First-principles data

Calculations on Ag2Se in Pnma, no. 62 with r2SCAN+rVV10 yield a unit cell volume of 230.9 Å³ and a number of formula units Z of 4.

With DFT-r2SCAN, we obtain for Ti3Pd2In2 in R-3m a unit-cell volume (hexagonal axes) of 367.5 Å³ and a number of formula units Z of 3.